Simulation summary

We ran HSE06 on Ni2CuIn in P4/mmm and found that its formation energy is -0.1 eV per atom. We ran r²SCAN on tetragonal Sc5Ni4Ru in P4/mmm, #123 and found that its formation energy is -0.5 eV per atom. When triclinic Ag3FeF8 in P1, #1 is calculated with r²SCAN, the formation energy is -1.7 eV per atom. We ran r²SCAN on tetragonal Fe4Ni15Al in P4/mmm, #123 and found that its formation energy is -0.2 eV per atom. We ran GGA-PBEsol on tetragonal BaHN in I4mm, #107 and found that its formation energy is -0.7 eV per atom. As measured, BaHN (Fm-3m) has a formation enthalpy of -53.8 kcal/mol (298 K). When ReO3-type calcium zirconium hexafluoride is calculated with r²SCAN, the formation energy is -4.1 eV per atom. We ran HSE06 on monoclinic SnHg2Be3Se6 in C2, #5 (remark: doubtful: it includes the strain energy of another functional's geometry) and found that its formation energy is -0.4 eV per atom. When scheelite-type YVO4 in I41/a is calculated with optB86b-vdW, the formation energy is -3.3 eV per atom. We ran r²SCAN on triclinic Ca46Sc3Al17 in P1, #1 and found that its formation energy is -0.1 eV per atom. When Ra2YUO6 in I4/m is calculated with r2SCAN+U, the formation energy is -3.5 eV per atom. When tetragonal NbAu2Ag in P4/mmm, #123 is calculated with PET-OMAD-S (machine-learned potential), the formation energy is -0.1 eV per atom. When monoclinic NdTa3O9 in P2_1/m, #11 is calculated with r²SCAN, the formation energy is -3.3 eV per atom. When monoclinic Tl5BiSe4 in C2/m, #12 is calculated with r²SCAN, the formation energy is -0.5 eV per atom. We ran r²SCAN on Heusler MgNi2In in Fm-3m and found that its formation energy is -0.2 eV per atom. We ran MACE-MPA-0 (machine-learned potential) on tetragonal Ta2CoPt2CuAl2 in P-4m2, #115 and found that its formation energy is -0.5 eV per atom. When TiVMnFe in F-43m is calculated with r²SCAN, the formation energy is -0.1 eV per atom. We ran r²SCAN on cubic NbFeOsAl in F-43m, #216 and found that its formation energy is -0.4 eV per atom. When orthorhombic Ta2NbV3Mn6 in Cmmm, #65 is calculated with GGA-PBEsol (remark: doubtful: it relaxed to a cell whose proportions differ from the given one's by over 8%), the formation energy is -0.2 eV per atom. When Bi12GaO20 in I23 is calculated with r²SCAN, the formation energy is -1.3 eV per atom. When monoclinic aluminium antimonide in Cm, #8 is calculated with r²SCAN, the formation energy is 0.2 eV per atom. Experimentally, AlSb (F-43m) has a formation enthalpy of -50.2 kJ/mol, or -0.26 eV/atom. When monoclinic MgZn3S2Se2 in Pm, #6 is calculated with SevenNet-0+D3(BJ) (machine-learned potential), the formation energy is -0.9 eV per atom. We ran r2SCAN+rVV10 on RbPbBr3 in Cmcm and found that its formation energy is -1.4 eV per atom. When monoclinic Co3FeO8 in Cc, #9 is calculated with r2SCAN+U, the formation energy is -0.9 eV per atom. When K2NiF4-type La2NiO4 is calculated with GGA-PBEsol, the formation energy is -2.7 eV per atom.